DFT results

formula, space group, system, functional, remark, result, measured
La2Si3, "Imm2, orthorhombic", -, r²SCAN+rVV10, -, ρ 4.81 g/cm³; energy above the convex hull of competing phases 71 meV per atom; crystal binding energy relative to isolated atoms 5.29 eV per atom; DOS(EF) 0.31 per eV per atom, -
PtSn4, Ccce, +1% uniaxial strain along [100], r2SCAN, -, ρ 9.261 g/cm³; average nearest-neighbour interatomic distance 2.810 Å; shortest Pt–neighbor distance in the first coordination shell 2.810 Å; d_max from Pt to its first coordination shell 2.815 Å; mean lateral strain ε_lat -0.269 %, -
Sn3Se2S, "Pnma, orthorhombic", -, r²SCAN+rVV10, -, ρ 5.74 g/cm³; energy above the convex hull of competing phases 4 meV per atom; crystal binding energy relative to isolated atoms 3.64 eV per atom, -
Ag3AuSb4Te4, "Pc, monoclinic", -, r²SCAN+rVV10, -, ρ 7.52 g/cm³; energy above the convex hull of competing phases 46 meV per atom; crystal binding energy relative to isolated atoms 2.92 eV per atom, -
Ni0.625Cu0.375WO4, P2/c, random alloy, r²SCAN+U, -, ρ 7.92 g/cm³; volume expansion relative to Vegard's rule -1.0 %, -
VSbP, P1, -, r²SCAN+rVV10, -, ρ 5.92 g/cm³; energy above the convex hull of competing phases 50 meV per atom; crystal binding energy relative to isolated atoms 4.33 eV per atom; DOS(EF) 0.17 per eV per atom, -
beta1-Cu3Al, "Fm-3m, cubic", -, r2SCAN, -, ρ 7.48 g/cm³; energy above the convex hull of competing phases 17 meV per atom; crystal binding energy relative to isolated atoms 4.00 eV per atom; DOS(EF) 0.26 per eV per atom, -
Zr3Hf2TiGe2P, "Amm2, orthorhombic", "Amm2 chemical order, 33% hetero-pairs", r2SCAN, -, ρ 8.469 g/cm³; average nearest-neighbour interatomic distance 2.696 Å; a 7.500 Å; lattice parameter b 12.43 Å; cell length c 7.193 Å, -
HfZrSnTe6, R-3, -, r²SCAN+D3(BJ), -, ρ 6.699 g/cm³; average nearest-neighbour interatomic distance 2.901 Å; a 6.997 Å; cell length c 40.48 Å; Te-site bond length averaged over the 3 nearest neighbours 2.917 Å, -
Pd5Cd, "Cmmm, orthorhombic", -, r2SCAN, -, ρ 11.49 g/cm³; energy above the convex hull of competing phases -2 meV per atom; crystal binding energy relative to isolated atoms 3.80 eV per atom; DOS(EF) 1.04 per eV per atom, -
"melt-quenched amorphous Co–Mn–B (58 at.% Co, 9 at.% Mn and 33 at.% B)", -, -, r2SCAN, a learned potential made the glass, mass density 7.715 g/cm³; average CN 11.785; average bond distance 2.346 Å; energy of formation -0.066 eV per atom, -
YZn, "Cmcm, orthorhombic", -, PBEsol, -, ρ 5.718 g/cm³; average nearest-neighbour interatomic distance 2.845 Å; a 3.631 Å; lattice parameter b 11.17 Å; cell length c 4.418 Å; Zn-site bond length averaged over the 2 nearest neighbours 2.686 Å, -
CaAl2Si6O16, P1, -, r2SCAN, -, ρ 2.45 g/cm³; energy above the convex hull of competing phases 42 meV per atom; crystal binding energy relative to isolated atoms 6.38 eV per atom, -
amorphous Hf53Ta25Si22 oxide, -, -, r²SCAN+rVV10, a learned potential made the glass, mass density 7.29 g/cm³, -
Be2PdBr4Cl2, "C2/m, monoclinic", -, optB86b-vdW, -, ρ 3.71 g/cm³; energy above the convex hull of competing phases 20 meV per atom, -
glassy Sc0.5Ta0.5Ox, -, -, r²SCAN+rVV10, a learned potential made the glass, mass density 6.59 g/cm³, -
Ba5Bi2O2, Ima2, -, r2SCAN, -, ρ 5.81 g/cm³; energy above the convex hull of competing phases 29 meV per atom; crystal binding energy relative to isolated atoms 4.18 eV per atom, -
tetragonal Bi4Ti3O12, -, -, r2SCAN, -, ρ 8.18 g/cm³, density = 7.96 g/cm³ (tetragonal)
glassy Zr0.36La0.26Nb0.23Y0.15Ox, -, -, r²SCAN+rVV10, a learned potential made the glass, mass density 5.55 g/cm³, -
Ag2Mg4ScAlS8, "Cmmm, orthorhombic", -, r2SCAN, -, ρ 3.69 g/cm³; energy above the convex hull of competing phases 50 meV per atom; crystal binding energy relative to isolated atoms 4.11 eV per atom, -
CdSiAsP, P-4, 2 + 2 superlattice, HSE06, -, ρ 4.541 g/cm³; average nearest-neighbour interatomic distance 2.374 Å; a 5.802 Å; cell length c 10.71 Å; mean separation ⟨d⟩ between phosphorus and its 4 closest neighbors 2.427 Å; mean separation ⟨d⟩ between arsenic and its 4 closest neighbors 2.490 Å, -
"glassy Ge–Sb–S (29 at.% Ge, 18 at.% Sb and 53 at.% S)", -, -, r²SCAN+rVV10, a learned potential made the glass, mass density 3.83 g/cm³, -
Cu2PSe4F, "P-1, triclinic", -, r²SCAN+rVV10, -, ρ 4.86 g/cm³; energy above the convex hull of competing phases 22 meV per atom; crystal binding energy relative to isolated atoms 3.48 eV per atom; DOS(EF) 0.41 per eV per atom, -
SrAu5Al2, "Immm, orthorhombic", -, r2SCAN, -, ρ 11.5 g/cm³, -